Simulation summary

When Cu₂O₈Pd₃ (C2/m, #12) (gap: HSE06) is calculated with Meep, on r2SCAN+U with the gap of HSE06, the mask's difference in best focus between two pitches is 7.6 nm and the contrast of the mask's dense lines is 94.4 %.